Simulation summary

formula; space group; functional; result
La3AsP2; I4/mmm, tetragonal; r2SCAN+rVV10; "principal component of the electric field gradient at the arsenic site 0.60 ×10²¹ V/m²; quadrupole asymmetry parameter for arsenic 0.00; magnitude of e²qQ/h at the As site 4.53 MHz; highest-frequency As NQR line 2.27 MHz; principal component of the electric field gradient at the phosphorus site -0.18 ×10²¹ V/m²; quadrupole asymmetry parameter for phosphorus 0.00"
CaPtAl4; Pmma, orthorhombic; r²SCAN; "principal component of the electric field gradient at the calcium site -2.35 ×10²¹ V/m²; quadrupole asymmetry parameter for calcium 0.94; magnitude of e²qQ/h at the Ca site 2.32 MHz; highest-frequency Ca NQR line 0.449 MHz"
RaSrPb2O6; Pmc2_1, orthorhombic; r²SCAN; "principal component of the electric field gradient at the radium site -16.2 ×10²¹ V/m²; quadrupole asymmetry parameter for radium 0.99; principal component of the electric field gradient at the strontium site -4.42 ×10²¹ V/m²; quadrupole asymmetry parameter for strontium 0.25; magnitude of e²qQ/h at the Sr site 32.6 MHz; highest-frequency Sr NQR line 5.40 MHz"
CaRh4As2; P4_2/mnm, tetragonal; r²SCAN; "principal component of the electric field gradient at the arsenic site 3.80 ×10²¹ V/m²; quadrupole asymmetry parameter for arsenic 0.52; magnitude of e²qQ/h at the As site 28.6 MHz; highest-frequency As NQR line 14.9 MHz"
tin(II) carbonate; Pnma, orthorhombic; r²SCAN; "principal component of the electric field gradient at the tin site -13.3 ×10²¹ V/m²; quadrupole asymmetry parameter for tin 0.41; principal component of the electric field gradient at the carbon site 2.70 ×10²¹ V/m²; quadrupole asymmetry parameter for carbon 0.59"
C2H7IN6; Pna21; r2SCAN+rVV10; "principal component of the electric field gradient at the iodine site 8.71 ×10²¹ V/m²; quadrupole asymmetry parameter for iodine 0.32; magnitude of e²qQ/h at the I site 145 MHz; highest-frequency I NQR line 42.6 MHz"
cesium difluorophosphate; Pnma, orthorhombic; r²SCAN; "principal component of the electric field gradient at the oxygen site 7.63 ×10²¹ V/m²; quadrupole asymmetry parameter for oxygen 0.22; magnitude of e²qQ/h at the O site 4.72 MHz; highest-frequency O NQR line 1.40 MHz"
CaYZnAl; P4mm, tetragonal; r²SCAN; "principal component of the electric field gradient at the calcium site -0.74 ×10²¹ V/m²; quadrupole asymmetry parameter for calcium 0.00; magnitude of e²qQ/h at the Ca site 0.733 MHz; highest-frequency Ca NQR line 0.157 MHz; principal component of the electric field gradient at the yttrium site 2.83 ×10²¹ V/m²; quadrupole asymmetry parameter for yttrium 0.00"